Computed values

[r2SCAN meta-GGA] LaPd12 (space group I4/mmm, no. 139): width of the hyperbolic frequency range = 0.00 eV, ⟨ε_2^inter⟩ (800–2500 nm) = 49
[r2SCAN meta-GGA] SmCo2Si2 (space group I4/mmm): width of the hyperbolic frequency range = 0.00 eV, ⟨ε_2^inter⟩ (800–2500 nm) = 29
[r2SCAN meta-GGA] V4SiC2 (space group Cmcm): width of the hyperbolic frequency range = 0.00 eV, ⟨ε_2^inter⟩ (800–2500 nm) = 45
[r2SCAN meta-GGA] AgIn2Ga9 (space group P4/mmm, no. 123): width of the hyperbolic frequency range = 0.00 eV, ⟨ε_2^inter⟩ (800–2500 nm) = 86
[r2SCAN+rVV10] PdBi4 (space group P4/nbm, no. 125): width of the hyperbolic frequency range = 0.00 eV, ⟨ε_2^inter⟩ (800–2500 nm) = 51
[r2SCAN meta-GGA] LaMg6Cu2 (space group P4/mmm): width of the hyperbolic frequency range = 0.00 eV, ⟨ε_2^inter⟩ (800–2500 nm) = 40
[r2SCAN meta-GGA] Sc2AuAl (space group P4/mmm, no. 123): width of the hyperbolic frequency range = 0.00 eV, ⟨ε_2^inter⟩ (800–2500 nm) = 26
[r2SCAN meta-GGA] Pt4AgZn8 (space group Pmm2, no. 25): width of the hyperbolic frequency range = 0.00 eV, ⟨ε_2^inter⟩ (800–2500 nm) = 43
[r2SCAN meta-GGA] HoCuPb (space group P6_3/mmc, no. 194): width of the hyperbolic frequency range = 0.10 eV, ⟨ε_2^inter⟩ (800–2500 nm) = 30
[r2SCAN meta-GGA] BaMg2Zn (space group R3m): width of the hyperbolic frequency range = 0.00 eV, ⟨ε_2^inter⟩ (800–2500 nm) = 36
[r2SCAN meta-GGA] Sc2MgNi2 (space group P4/mbm, no. 127): width of the hyperbolic frequency range = 0.00 eV, ⟨ε_2^inter⟩ (800–2500 nm) = 42
[r2SCAN meta-GGA] SnTa3Se6 (space group P6_3/mcm, no. 193): width of the hyperbolic frequency range = 0.06 eV, ⟨ε_2^inter⟩ (800–2500 nm) = 2.4
[r2SCAN meta-GGA] CePd3In2 (space group Pnma, no. 62): width of the hyperbolic frequency range = 0.00 eV, ⟨ε_2^inter⟩ (800–2500 nm) = 36
[r2SCAN meta-GGA] Mg2Pt2In (space group P4/mbm, no. 127): width of the hyperbolic frequency range = 0.00 eV, ⟨ε_2^inter⟩ (800–2500 nm) = 57
[r2SCAN meta-GGA] Zr5Al3N (space group P6_3/mcm, no. 193): width of the hyperbolic frequency range = 0.00 eV, ⟨ε_2^inter⟩ (800–2500 nm) = 33
[r2SCAN meta-GGA] Mg6InGa6 (space group Immm, no. 71): width of the hyperbolic frequency range = 0.00 eV, ⟨ε_2^inter⟩ (800–2500 nm) = 73